{"formula": "Re3Fe", "sg": "P63/mmc", "xc": "r2SCAN meta-GGA", "unit cell volume [Å³]": 110.6, "number of formula units Z": 2}
{"formula": "AgInF4", "sg": "I-4m2", "xc": "r²SCAN+rVV10", "unit cell volume (Z = 2) [Å³]": 213.8}